compound, space group, theory, result
GaIn4P5, No. 82, DFT (r2SCAN), cell volume V 491.0 Å³; number of formula units Z 2
Cu2SbBr, P3m1, PBE+D4, cell volume V 280.6 Å³; number of formula units Z 3
NbScO4, No. 65, DFT (PBE), cell volume V 145.6 Å³; number of atoms in the cell 12
TiV2B2C, Cmmm, DFT (PBE), cell volume V 115.4 Å³; number of formula units Z 2; volume per atom 9.620 Å³
Ca4Ru, Pm-3m, DFT (r2SCAN), cell volume V (Z = 1) 173.1 Å³
As2O3, R3m, HSE06+D3, cell volume V (hexagonal axes) 276.9 Å³; number of formula units Z 3
Al2Hf3, No. 127, DFT (r2SCAN), cell volume V 196.2 Å³; number of formula units Z 2
ZnInAsSe, Pmn21, DFT (r2SCAN), cell volume V 205.0 Å³; number of atoms in the cell 8